Computed values

Crystal, Symmetry, Functional, Result
BaSr2O3, P-3m1, r2SCAN + spin-orbit coupling, Δ_SO 0.16 eV; magnitude of the valence-band spin splitting 0.00 meV; valence-band spin-splitting coefficient α 0.00 eV Å; SOC-induced conduction-band spin splitting 0.00 meV; spin-splitting coefficient α for conduction electrons 0.00 eV Å
Al6 Cd4 O12 S1, "I-43m, No. 217", r2SCAN + spin-orbit coupling, Δ_SO 0.007 eV; magnitude of the valence-band spin splitting 0.00 meV; SOC-induced conduction-band spin splitting 0.00 meV
half-Heusler HfIrSb, "F-43m, No. 216", r2SCAN + spin-orbit coupling, Δ_SO 0.57 eV; magnitude of the valence-band spin splitting 22 meV; SOC-induced conduction-band spin splitting 0.00 meV
O8 Ra6 Th1, "Fm-3m, No. 225", r2SCAN + spin-orbit coupling, Δ_SO 0.015 eV; magnitude of the valence-band spin splitting 0.00 meV; valence-band spin-splitting coefficient α 0.00 eV Å; SOC-induced conduction-band spin splitting 0.00 meV; spin-splitting coefficient α for conduction electrons 0.00 eV Å
Mg1 Se4 Sn1 Zn1, "I-4, No. 82", r2SCAN + spin-orbit coupling, Δ_SO 0.36 eV; magnitude of the valence-band spin splitting 0.00 meV; SOC-induced conduction-band spin splitting 0.00 meV; spin-splitting coefficient α for conduction electrons 0.07 eV Å
L21 Fe2TiGe, -, r2SCAN + spin-orbit coupling, Δ_SO 0.030 eV; magnitude of the valence-band spin splitting 0.00 meV; valence-band spin-splitting coefficient α 0.00 eV Å; SOC-induced conduction-band spin splitting 0.00 meV; spin-splitting coefficient α for conduction electrons 0.00 eV Å